Simulation summary

Formula & Symmetry & System & Functional & Result \\
\hline
Cu₂Se₃O₆ & #2 & - & DFT-HSE06 & max. abs. magnetic moment per Cu atom (within atomic spheres) 0.70 μ_B; max. abs. magnetic moment per O atom (within atomic spheres) 0.16 μ_B \\
α-Ho₂Si₂O₇ & - & - & DFT-r2SCAN & C44 32.4 GPa; C55 60.8 GPa; C66 59.4 GPa; C14 -0.5 GPa; C15 21.1 GPa; C16 9.3 GPa \\
R-3c Al2O3(0001) on Fd-3m Ge(111) & - & - & r2SCAN+rVV10 & ideal work of separation 0.85 J m⁻²; closest atomic contact across the interface 1.86 Å; interface dipole Δ -1.30 eV \\
Ni₂CuZn & #139 & - & DFT-r2SCAN & Ni 3d electron count per atom (filled states) 9.0; EF-referenced center of mass of the occupied Ni 3d partial DOS -1.47 eV; Cu 3d electron count per atom (filled states) 9.8; EF-referenced center of mass of the occupied Cu 3d partial DOS -2.95 eV; Zn 3d electron count per atom (filled states) 10; EF-referenced center of mass of the occupied Zn 3d partial DOS -7.22 eV \\
Nb₆WAl & #38 & - & DFT-r2SCAN & product of resistivity and electron mean free path along the least favourable axis 20.2 ×10⁻¹⁶ Ω m² \\
La₂MnPt₄Sn₃ & #115 & - & DFT-r2SCAN & largest spin magnetic moment in an atom-centered sphere 4.11 μ_B \\
KCoSnO₄ & #10 & 119Sn Mössbauer spectrum & DFT-r2SCAN & Sn isomer shift δ (vs. CaSnO₃ or SnO₂) 0.39 mm/s; quadrupole splitting ΔEQ of Sn -0.83 mm/s; electric field gradient Vzz at Sn 9.77 ×10²¹ V/m²; EFG asymmetry (Sn) 0.40 \\
Ce3Cu4Sn4 & Immm & - & DFT-r2SCAN & magnitude of ms(Ce) with SOC 0.95 μ_B \\